Calculated properties

[DFT-r2SCAN] rhombohedral sodium tricyanomethanide (#167): high-frequency dielectric constant ε_∞ = 2.66, frequency of the softest optical mode at the Brillouin-zone center = 91 cm-1, highest phonon frequency at Γ with the non-analytical term correction = 2283 cm-1
[DFT-r2SCAN] TlPbBr3 (Cmcm): high-frequency dielectric constant ε_∞ = 4.95